With r2SCAN+rVV10, we obtain for CoZr4N5 (space group I4/m) (remark: not the ground state) a unit cell volume (Z = 2) of 232.2 Å³.

Calculations on Y4GaN5 (space group C2/m) with PET-OMat-S (machine-learned potential) yield a unit cell volume of 278.1 Å³ and a number of formula units Z of 2.

With DFT (r2SCAN), we obtain for cubic SrVO3 (space group Pm-3m) a unit cell volume of 56.65 Å³ and a number of formula units Z of 1.

Calculations on AmP (space group Fm-3m) with DFT (LDA) yield a unit cell volume of 173.2 Å³, a number of formula units Z of 4 and a volume per atom of 21.65 Å³.

With r2SCAN+D4, we obtain for Se (space group C2/m) a unit cell volume of 135.2 Å³ and a number of atoms in the cell of 6.

Calculations on Zn8SeS3Te4 (space group C2) with Stillinger-Weber (force field) yield a unit cell volume (32 atoms) of 784.4 Å³.

With PBE0, we obtain for lead sesquioxide (Pb2O3) (space group P2_1/c) a unit cell volume of 311.6 Å³ and a number of atoms in the cell of 20.

With r2SCAN+rVV10, we obtain for Sc2CCl2 (space group R3m) a unit cell volume (hexagonal axes) of 273.0 Å³ and a number of atoms in the cell of 15.

With SCAN, we obtain for rock-salt tin monophosphide (space group Fm-3m) a unit cell volume of 171.6 Å³ and a number of formula units Z of 4.

With rev-vdW-DF2, we obtain for monoclinic WO3 (space group P21/c) a unit cell volume (32 atoms) of 423.4 Å³.

With rVV10, we obtain for Cr4MoWS4Se8 (space group Cm) (remark: doubtful) a unit cell volume of 714.3 Å³, a number of formula units Z of 2 and a volume per atom of 19.84 Å³.

With PET-MAD-S 1.6 (machine-learned potential), we obtain for RbLiH2Br3Cl (space group P1) a unit cell volume (Z = 1) of 212.1 Å³ and a volume per atom of 26.51 Å³.

Calculations on Cd2Sn2Se3Te (space group P4mm) with DFT (r2SCAN) yield a unit cell volume (8 atoms) of 212.4 Å³ and a volume per atom of 26.55 Å³.

Calculations on MgAu2Al (space group P4/mmm) with DFT (LDA) yield a unit cell volume (4 atoms) of 64.26 Å³.

Calculations on HfNbC2 (space group Pmmn) with r2SCAN+SOC yield a unit cell volume of 94.47 Å³ and a number of atoms in the cell of 8.

With r2SCAN+D3(BJ)-ATM, we obtain for WRuIr2 (space group Ama2) a unit cell volume of 227.6 Å³, a number of atoms in the cell of 16 and a volume per atom of 14.22 Å³.